Computed values

monoclinic In1 S8 Ti5 [C2/m, monoclinic] by r2SCAN → centre of gravity of the occupied S 3p states with respect to the Fermi energy -4.13 eV
MgCo2B2 [I4/mmm] by PBEsol → bulk elastic modulus 198 GPa
YMn4Fe8 [I4/mmm] by r2SCAN → resistivity × MFP, worst axis 47.7 ×10⁻¹⁶ Ω m²
Pnma Ni2Si(101) on P-6m2 NbN(10-11) by r2SCAN+rVV10 → work per unit area to separate the interface into two free surfaces 3.91 J m⁻², shortest interfacial contact distance 2.01 Å, contact potential difference 1.20 eV
rutile SnO2 [P42/mnm], N on O's site, in the growth that favours it most by r2SCAN with HSE06 band edges (remark: further charges may be stable) → E_form (E_F at midgap) 2.72 eV
CsVP2S7 [C2] by r2SCAN → ratio of bulk modulus to shear modulus 1.65, longitudinal sound velocity v_L 3.33 km/s, sound velocity v_T (shear mode) 1.93 km/s, mean sound velocity v_m 2.14 km/s, Θ_D 215 K, glass limit of κ_lat 0.45 W/(m·K)
HfZrS4 [C2/m] by r2SCAN+rVV10 → elastic stiffness constant C44 56.4 GPa, elastic stiffness constant C55 8.8 GPa, elastic stiffness constant C66 5.5 GPa, elastic stiffness constant C15 1.9 GPa, elastic stiffness constant C25 -2.0 GPa, elastic stiffness constant C35 -21.6 GPa
cubic Cd7 Mg1 Te8 [F-43m, cubic], Dy on the Cd site (Dy_Cd), 4b site (0.5, 0.5, 0.5), under growth conditions most favorable to the defect by r2SCAN+rVV10 with HSE06 band edges (remark: further charges may be stable) → formation energy (charge +1, Fermi level at VBM) -0.02 eV, formation energy (charge 0, Fermi level at VBM) 1.72 eV
chalcopyrite ZnSiAs2 [I-42d, tetragonal], (110) facet by r2SCAN → surface ionisation energy 5.4 eV
monoclinic Bi1 Co1 F5 [C2/c, monoclinic] by HSE06 → computed smallest direct gap 4.78 eV, computed band-gap energy (incl. SOC) 4.10 eV
monoclinic Mg1 Mn3 O13 P3 [P21/m, monoclinic] by r2SCAN+U → volume per atom 11 Å³/atom
tetragonal La1 Ni1 Rh1 Si2 [P4/nmm, tetragonal] by r2SCAN → plasma frequency 3.64 eV, rms Fermi velocity ⟨v_F²⟩^(1/2) 4.93 ×10⁵ m/s, ρλ 18.7 ×10⁻¹⁶ Ω m², smallest principal plasma frequency 1.97 eV, largest intraband plasma frequency 4.23 eV, electrical resistivity times electron mean free path (ρ·λ) for transport along the best axis 13.8 ×10⁻¹⁶ Ω m²
monoclinic In1 Na2 O4 Y1 [P2/m, monoclinic] by SevenNet-l3i5 (machine-learned potential) → volume per atom 14 Å³/atom
monoclinic Au1 Ba4 Co1 [C2/m, monoclinic] by r2SCAN → volume per atom 45 Å³/atom
orthorhombic As2 O9 Zr2 [Cmce, orthorhombic], neutral O vacancy (V_O), under oxygen-rich conditions by r2SCAN → defect formation energy 2.3 eV
orthorhombic Ag1 S4 Sc1 Ti1 [Imma, orthorhombic] by r2SCAN → computed smallest direct gap 0.08 eV
orthorhombic Ag1 Ge1 S2 [Pmn21, orthorhombic] by r2SCAN → ε″ (interband, 0.5 eV) 0.74, ε″ (interband, 0.75 eV) 5.7, ε″ (interband, 1 eV) 9.1, ε″ (interband, 1.25 eV) 4.8, ε″ (interband, 1.5 eV) 2.8, ε″ (interband, 2 eV) 2.6
triclinic Ca1 Mo1 O6 Y2 [P1, triclinic] by r2SCAN+U (remark: Some of its fitted couplings may be false, so none of these values can be relied on) → Néel temperature 5.0 K, mean-field ordering temperature 6.6 K, T_CW -1.7 K, magnon bandwidth W 2.1 meV, max. magnon speed 0.84 km/s, lowest magnon propagation speed 0.39 km/s
monoclinic Mn3 O8 Zn3 [C2/m, monoclinic] by r2SCAN → ΔE_f -1.9 eV/atom
tetragonal Ni1 Pd3 Te1 [I4/mmm, tetragonal] by r2SCAN → ρ 10.32 g/cm3, E_coh per atom 3.99 eV/atom, DOS(E_F) 0.634 per eV per atom
monoclinic Br1 I2 [C2, monoclinic], +0.5% strain applied along the [100] axis by SOGGA → computed energy gap 1.1 eV
ZrTiBi4 [I422] by r2SCAN+rVV10 → N_4d(E_F) of Zr in states/(eV·Zr atom) 0.34, N_3d(E_F) of Ti in states/(eV·Ti atom) 0.65, N_6s(E_F) of Bi in states/(eV·Bi atom) 0.017, N_6p(E_F) of Bi in states/(eV·Bi atom) 0.19
monoclinic Ag3 F1 Se1 [P21/c, monoclinic] by r2SCAN → energy above the ground-state hull 0.0 meV/atom, E_coh per atom 2.98 eV/atom, ρ 7.83 g/cm3
V3OF11 [P21] by r2SCAN+U+rVV10 → ΔE_f -2.9 eV/atom